DFT results

* Nb6GeSb in Pm-3: r2SCAN energy above hull 40 meV/atom, cohesive energy 5.96 eV/atom, states at Fermi level 1.23 per eV per atom, unenhanced Sommerfeld coefficient 23.28 mJ/(mol K²), density 8.79 g/cm³, formation energy with spin-orbit coupling -0.333 eV/atom
* Hf4CuGaC2 in P-6m2: r2SCAN energy above hull 114 meV/atom, cohesive energy 6.59 eV/atom, states at Fermi level 0.50 per eV per atom, unenhanced Sommerfeld coefficient 9.44 mJ/(mol K²), density 11.47 g/cm³, formation energy with spin-orbit coupling -0.663 eV/atom
* CaCo3CuB in P6/mmm, -1.5% biaxial strain in the (0001) plane: PBEsol+DMFT electronic heat capacity coefficient γ 44.448 mJ/(mol K²)
* Zr2PdSi2 in Immm: PBEsol+DMFT electronic heat capacity coefficient γ 7.170 mJ/(mol K²)
* A15 Zr3Au in Pm-3n: r2SCAN vibrational entropy (50 K) 18.8 J/(mol K), vibrational entropy (100 K) 59.2 J/(mol K), vibrational entropy (200 K) 118.0 J/(mol K), vibrational entropy (298 K) 155.6 J/(mol K), vibrational entropy (600 K) 224.0 J/(mol K), vibrational entropy (1000 K) 274.8 J/(mol K)
* SrCaSn in Pnma: r2SCAN vibrational entropy (50 K) 20.4 J/(mol K), vibrational entropy (100 K) 54.0 J/(mol K), vibrational entropy (200 K) 99.6 J/(mol K), vibrational entropy (298 K) 128.4 J/(mol K), vibrational entropy (600 K) 180.0 J/(mol K), vibrational entropy (1000 K) 217.8 J/(mol K)
* Y5Rh2 in C2/c: r2SCAN energy above hull 0.0 meV/atom, cohesive energy 5.08 eV/atom, states at Fermi level 1.09 per eV per atom, unenhanced Sommerfeld coefficient 17.92 mJ/(mol K²), density 5.83 g/cm³
* FrY3F10 in Fm-3m: r2SCAN isochoric heat capacity (50 K) 56 J/(mol K), isochoric heat capacity (100 K) 154 J/(mol K), isochoric heat capacity (200 K) 266 J/(mol K), isochoric heat capacity (298 K) 307 J/(mol K), isochoric heat capacity (600 K) 337 J/(mol K), isochoric heat capacity (1000 K) 344 J/(mol K)
* Ag6SnTe4 in Fmm2: r2SCAN+rVV10 isochoric heat capacity (50 K) 180 J/(mol K), isochoric heat capacity (100 K) 242 J/(mol K), isochoric heat capacity (200 K) 265 J/(mol K), isochoric heat capacity (298 K) 271 J/(mol K), isochoric heat capacity (600 K) 274 J/(mol K), isochoric heat capacity (1000 K) 274 J/(mol K)
* VSnPtS6 in P3m1: PBEsol+DMFT electronic heat capacity coefficient γ 42.516 mJ/(mol K²)
* La6Mg2FeCo in R3m: r2SCAN energy above hull 132 meV/atom, cohesive energy 3.61 eV/atom, states at Fermi level 1.11 per eV per atom, unenhanced Sommerfeld coefficient 26.2 mJ/(mol K²), density 5.35 g/cm³
* BaBiTeO6 in P312: r2SCAN energy above hull 61 meV/atom, cohesive energy 4.24 eV/atom, states at Fermi level 0.20 per eV per atom, unenhanced Sommerfeld coefficient 4.32 mJ/(mol K²), density 6.13 g/cm³, formation energy with spin-orbit coupling -1.549 eV/atom
* Sc5Rh4Ir in P4/mmm: r2SCAN energy above hull 4 meV/atom, cohesive energy 5.99 eV/atom, states at Fermi level 0.26 per eV per atom, unenhanced Sommerfeld coefficient 6.1 mJ/(mol K²), density 8.32 g/cm³, formation energy with spin-orbit coupling -1.079 eV/atom
* FeRh2Se4 in Cm: r2SCAN energy above hull 45 meV/atom, cohesive energy 4.10 eV/atom, states at Fermi level 0.23 per eV per atom, unenhanced Sommerfeld coefficient 3.78 mJ/(mol K²), density 7.47 g/cm³
* C6H4Cl2CuN2S in P2_1/m: r2SCAN+rVV10 isochoric heat capacity (50 K) 48 J/(mol K), isochoric heat capacity (100 K) 96 J/(mol K), isochoric heat capacity (200 K) 152 J/(mol K), isochoric heat capacity (298 K) 195 J/(mol K), isochoric heat capacity (600 K) 285 J/(mol K), isochoric heat capacity (1000 K) 336 J/(mol K)
* BaCu2Zn3 in P6/mmm: r2SCAN energy above hull 86 meV/atom, cohesive energy 2.48 eV/atom, states at Fermi level 0.50 per eV per atom, unenhanced Sommerfeld coefficient 7.08 mJ/(mol K²), density 6.89 g/cm³